First-principles data

We ran r²SCAN+U on wolframite-type MgO4W (P2/c) and found that its optical dielectric constant entering the Fröhlich polaron model is 4.06, its static dielectric constant ε0 in the Fröhlich polaron model is 13.3 and its ⟨ħω_LO⟩ is 80 meV.